Computed values

Zr<sub>3</sub>In (Pmmm); HSE06; density of states within about 0.2 eV of the Fermi energy: 0.861 states/eV per atom; arithmetic mean of the Voigt and Reuss shear moduli: 42.33 GPa; E<sub>Hill</sub>: 110.7 GPa; ν (Hill average): 0.308; polycrystalline longitudinal sound velocity: 4.622 km/s; aggregate shear-wave velocity V<sub>S</sub>: 2.435 km/s
Ca2La2Pd2CuAg (Cm), at 0.5 GPa; HSE12s+SOC; density of states within about 0.2 eV of the Fermi energy: 0.574 states/eV per atom
SrPd<sub>2</sub>SiAs (I4mm), with the lattice vectors of SrPd<sub>2</sub>SiP; HSE06; density of states within about 0.2 eV of the Fermi energy: 0.328 states/eV per atom
Cr<sub>2</sub>Ta<sub>2</sub>C<sub>3</sub> (C2/m), under biaxial strain of +1% in the (010) plane; HSE06; density of states within about 0.2 eV of the Fermi energy: 0.268 states/eV per atom; strain energy: 3.991 meV per atom; average in-plane stress (tensile positive): 5.841 GPa